Formula, Symmetry, Theory, Result
SrSi2, P63mc, DFT (PBEsol), conventional cell volume 141.8 Å³; number of formula units Z 2; volume per atom 23.64 Å³
In₄Se₃ (tetraindium triselenide), Pnnm, r2SCAN meta-GGA, conventional cell volume (Z = 4) 800.8 Å³
Be₄Na₁₀Si₄O₁₇, P-43m, r2SCAN meta-GGA, conventional cell volume 381.5 Å³; number of atoms in the cell 35; volume per atom 10.90 Å³
fluorite cadmium(II) fluoride, -, PBE+D3, conventional cell volume (Z = 4) 161.4 Å³
Ca4H3F5, P-43m, DFT (PBEsol), conventional cell volume (12 atoms) 158.0 Å³; volume per atom 13.17 Å³
Ta2NbTe4, Pm, r2SCAN meta-GGA, conventional cell volume 367.9 Å³; number of atoms in the cell 14
B₄NP₂As, Pmm2, vdW-DF3-opt2, conventional cell volume (Z = 1) 116.9 Å³; volume per atom 14.62 Å³
GaAl₂Co₄Mn, Pmmm, PET-OMat-S (machine-learned potential), conventional cell volume (8 atoms) 93.60 Å³; volume per atom 11.70 Å³